Mg2In7 (C2/m, No. 12) by DFT (r2SCAN) => cell volume V 441.7 Å³, number of formula units Z 2
Ca3RhBi3 (R-3m) by DFT (r2SCAN) => conventional cell volume (hexagonal axes) 1267 Å³, number of formula units Z 6, volume per atom 30.17 Å³
HgPb3S3Se (R3m, No. 160) by DFT (PBEsol) => unit cell volume (hexagonal axes) 596.1 Å³, number of atoms in the cell 24, volume per atom 24.84 Å³
Cu2AuIn (P4/mmm, No. 123) by rev-vdW-DF2 => cell volume V 62.18 Å³, number of atoms in the cell 4